Q: What does r²SCAN+rVV10 give for CoS (cobalt sulfide) [C2/m]?
A: The isochoric heat capacity (50 K) is 9.2 J/(mol K), the isochoric heat capacity (100 K) is 22.6 J/(mol K), the isochoric heat capacity (200 K) is 38.6 J/(mol K), the isochoric heat capacity (298 K) is 44.2 J/(mol K), the isochoric heat capacity (600 K) is 48.4 J/(mol K) and the isochoric heat capacity (1000 K) is 49.4 J/(mol K).
Experiment gives CoS (P63/mmc) a heat capacity of 47.64 J/(mol K).

Task: estimate the r2SCAN result for Ca3Al2Si2 [Immm].
Answer: vibrational entropy (50 K) 12.6 J/(mol K), vibrational entropy (100 K) 56.7 J/(mol K), vibrational entropy (200 K) 140.7 J/(mol K), vibrational entropy (298 K) 201.6 J/(mol K), vibrational entropy (600 K) 317.1 J/(mol K) and vibrational entropy (1000 K) 405.3 J/(mol K)

Task: estimate the r2SCAN result for the Zr-Au-Zn compound Zr₄AuZn₃ [Pmm2].
Answer: energy above hull 51 meV/atom, cohesive energy 4.17 eV/atom, states at Fermi level 0.83 per eV per atom, unenhanced Sommerfeld coefficient 15.60 mJ/(mol K²), density 8.20 g/cm³ and formation energy with spin-orbit coupling -0.356 eV/atom

Q: What does r2SCAN give for ScF3 [R-3c]?
A: The vibrational entropy (50 K) is 8.4 J/(mol K), the vibrational entropy (100 K) is 29.2 J/(mol K), the vibrational entropy (200 K) is 69.2 J/(mol K), the vibrational entropy (298 K) is 100.0 J/(mol K), the vibrational entropy (600 K) is 163.2 J/(mol K) and the vibrational entropy (1000 K) is 212.4 J/(mol K).
Experimentally, ScF3 (Pm-3m) has a standard entropy of 92 J/(mol K) (298 K).

Q: What does PBEsol+DMFT give for the (0001) surface of Sc4Rh2Ga [R-3m] (7.3 Å film)?
A: The electronic heat capacity coefficient γ is 8.519 mJ/(mol K²).

Q: What does r2SCAN give for the Sr-Au-Ga compound SrAu₂Ga [Pnma]?
A: The energy above hull is 30 meV/atom, the cohesive energy is 3.54 eV/atom, the states at Fermi level is 0.23 per eV per atom, the unenhanced Sommerfeld coefficient is 2.20 mJ/(mol K²), the density is 10.33 g/cm³ and the formation energy with spin-orbit coupling is -0.675 eV/atom.

Q: What does r2SCAN give for CuAlTeSe [Cc]?
A: The vibrational entropy (50 K) is 19.6 J/(mol K), the vibrational entropy (100 K) is 53.2 J/(mol K), the vibrational entropy (200 K) is 105.6 J/(mol K), the vibrational entropy (298 K) is 141.6 J/(mol K), the vibrational entropy (600 K) is 208.4 J/(mol K) and the vibrational entropy (1000 K) is 258.8 J/(mol K).

Task: estimate the PBEsol+DMFT result for the Pd-Pt-Ni compound Pd₃PtNi₆ [Pm] (Pm ordering, 18% unlike pairs) (remark: doubtful: differences from other cells or methods may come from unequal k-meshes, smearings or other settings).
Answer: electronic heat capacity coefficient γ 167.4 mJ/(mol K²)

Task: estimate the PBEsol+DMFT result for La6Co2Pd [P-31c].
Answer: electronic heat capacity coefficient γ 16.911 mJ/(mol K²)

Task: estimate the r2SCAN result for the Zn-Sn compound ZnSn [P6₃/mmc].
Answer: energy above hull 110 meV/atom, cohesive energy 2.26 eV/atom, states at Fermi level 0.37 per eV per atom, unenhanced Sommerfeld coefficient 1.76 mJ/(mol K²), density 7.02 g/cm³ and formation energy with spin-orbit coupling 0.112 eV/atom

Task: estimate the PBEsol+DMFT result for Al4Ru2CoCu [Amm2].
Answer: electronic heat capacity coefficient γ 8.824 mJ/(mol K²)

Task: estimate the r2SCAN result for AgCuAl₂Se₄ (silver copper aluminum selenide) [I4̄2m].
Answer: isochoric heat capacity (50 K) 67.2 J/(mol K), isochoric heat capacity (100 K) 123.2 J/(mol K), isochoric heat capacity (200 K) 169.6 J/(mol K), isochoric heat capacity (298 K) 184.8 J/(mol K), isochoric heat capacity (600 K) 195.2 J/(mol K) and isochoric heat capacity (1000 K) 198.4 J/(mol K)

Task: estimate the r2SCAN result for La2SiO5 [P21/c].
Answer: volume at 300 K 14.79 Å³/atom, density at 300 K 5.41 g/cm³, static bulk modulus 85 GPa, bulk modulus at 0 K 83 GPa, bulk modulus at 300 K 81 GPa and heat capacity at constant pressure at 300 K 150.4 J/(mol K)

Task: estimate the PBEsol+DMFT result for D022 NbPd3 [I4/mmm] (-1.2% biaxial strain in the (001) plane).
Answer: electronic heat capacity coefficient γ 5.400 mJ/(mol K²)

Q: What does r²SCAN+rVV10 give for Sr₂CaAl₂Sb₄ (strontium calcium aluminum antimonide) [C2/m]?
A: The energy above hull is 36 meV/atom, the cohesive energy is 3.59 eV/atom, the states at Fermi level is 0.02 per eV per atom, the unenhanced Sommerfeld coefficient is 0.54 mJ/(mol K²), the density is 4.63 g/cm³ and the formation energy with spin-orbit coupling is -0.841 eV/atom.

Task: estimate the PBEsol+DMFT result for Co3Zn [P4/mmm].
Answer: electronic heat capacity coefficient γ 63.16 mJ/(mol K²)

Q: What does r2SCAN give for Ca3Ga2GeSi [Imm2]?
A: The energy above hull is 0.0 meV/atom, the cohesive energy is 3.58 eV/atom, the states at Fermi level is 0.24 per eV per atom, the unenhanced Sommerfeld coefficient is 3.92 mJ/(mol K²) and the density is 3.60 g/cm³.

Q: What does PBEsol+DMFT give for the Ca-Fe-Sn compound CaFeSn₂ [Cmcm]?
A: The electronic heat capacity coefficient γ is 43.00 mJ/(mol K²).

Task: estimate the r2SCAN result for the Ag-Ga-Sn compound Ag₅Ga₄Sn [C2/m].
Answer: energy above hull 97 meV/atom, cohesive energy 2.81 eV/atom, states at Fermi level 0.32 per eV per atom, unenhanced Sommerfeld coefficient 7.5 mJ/(mol K²), density 8.53 g/cm³ and formation energy with spin-orbit coupling 0.088 eV/atom

Q: What does r2SCAN give for Ti9W4Co [P63/mmc]?
A: The energy above hull is 70 meV/atom, the cohesive energy is 5.64 eV/atom, the states at Fermi level is 1.05 per eV per atom, the unenhanced Sommerfeld coefficient is 34.7 mJ/(mol K²), the density is 8.62 g/cm³ and the formation energy with spin-orbit coupling is -0.014 eV/atom.

Task: estimate the PBEsol+DMFT result for CoPdSi [P4/nmm].
Answer: electronic heat capacity coefficient γ 7.152 mJ/(mol K²)

Q: What does r2SCAN give for La₃Fe₈B₆ (lanthanum iron boride) [Fmmm]?
A: The energy above hull is 121 meV/atom, the cohesive energy is 5.23 eV/atom, the states at Fermi level is 0.30 per eV per atom, the unenhanced Sommerfeld coefficient is 12.1 mJ/(mol K²) and the density is 7.10 g/cm³.

Q: What does r2SCAN give for the Pd-In compound Pd₃In₇ [Im3̄m]?
A: The volume at 300 K is 21.75 Å³/atom, the density at 300 K is 8.58 g/cm³, the static bulk modulus is 86 GPa, the bulk modulus at 0 K is 84 GPa, the bulk modulus at 300 K is 80 GPa and the heat capacity at constant pressure at 300 K is 252 J/(mol K).

Q: What does r2SCAN give for the Sr-Pd-Ga compound SrPdGa [P6₃/mmc]?
A: The energy above hull is 35 meV/atom, the cohesive energy is 3.60 eV/atom, the states at Fermi level is 0.61 per eV per atom, the unenhanced Sommerfeld coefficient is 4.32 mJ/(mol K²) and the density is 5.95 g/cm³.

Task: estimate the r2SCAN result for the V-Ru-Ir compound V₅Ru₆Ir [Immm].
Answer: energy above hull 60 meV/atom, cohesive energy 5.98 eV/atom, states at Fermi level 0.75 per eV per atom, unenhanced Sommerfeld coefficient 21.1 mJ/(mol K²), density 10.79 g/cm³ and formation energy with spin-orbit coupling -0.291 eV/atom

Task: estimate the r²SCAN+U result for CuNiF₆ (copper nickel fluoride) [R3̄].
Answer: vibrational entropy (50 K) 8.0 J/(mol K), vibrational entropy (100 K) 36.8 J/(mol K), vibrational entropy (200 K) 107.2 J/(mol K), vibrational entropy (298 K) 166.4 J/(mol K), vibrational entropy (600 K) 291.2 J/(mol K) and vibrational entropy (1000 K) 389.6 J/(mol K)

Q: What does r²SCAN+U give for Mg₂MnHfO₆ (magnesium manganese hafnium oxide) [R3]?
A: The isochoric heat capacity (50 K) is 15 J/(mol K), the isochoric heat capacity (100 K) is 56 J/(mol K), the isochoric heat capacity (200 K) is 138 J/(mol K), the isochoric heat capacity (298 K) is 184 J/(mol K), the isochoric heat capacity (600 K) is 229 J/(mol K) and the isochoric heat capacity (1000 K) is 242 J/(mol K).

Q: What does first-order quasi-harmonic phonons in HSE06 (with r²SCAN's k-mesh correction) give for MgZn₃O₄ (magnesium zinc oxide) [Cm]?
A: The mean linear thermal expansion at 300 K by HSE06 is 4.9 10⁻⁶/K, the mean linear thermal expansion from 300 to 1000 K by HSE06 is 6.6 10⁻⁶/K, the mean Grüneisen parameter at 300 K by HSE06 is 0.74, the thermal pressure coefficient at 300 K by HSE06 is 2.00 MPa/K, the Reuss bulk modulus at 300 K by HSE06 is 135.3 GPa and the heat capacity at constant pressure at 300 K by HSE06 is 156.8 J/(mol K).

Q: What does PBEsol+DMFT give for a (110) slab of Hf-Ti-Cu compound HfTiCu (thickness of about 11 Å, with substitution of the outermost Cu by Au)?
A: The electronic heat capacity coefficient γ is 11.334 mJ/(mol K²).

Task: estimate the r2SCAN result for Ba₃Er₄O₉ (barium erbium oxide) [R32].
Answer: isochoric heat capacity (50 K) 96 J/(mol K), isochoric heat capacity (100 K) 194 J/(mol K), isochoric heat capacity (200 K) 298 J/(mol K), isochoric heat capacity (298 K) 342 J/(mol K), isochoric heat capacity (600 K) 382 J/(mol K) and isochoric heat capacity (1000 K) 394 J/(mol K)

Task: estimate the PBEsol+DMFT result for NiSiP₂(112̄0) [P3m1] (6.9 Å thin film).
Answer: electronic heat capacity coefficient γ 6.616 mJ/(mol K²)

Task: estimate the r2SCAN result for BaLaPt₈B₂ (barium lanthanum platinum boride) [P6/mmm].
Answer: energy above hull 33 meV/atom, cohesive energy 6.07 eV/atom, states at Fermi level 0.24 per eV per atom, unenhanced Sommerfeld coefficient 6.8 mJ/(mol K²), density 15.13 g/cm³ and formation energy with spin-orbit coupling -0.716 eV/atom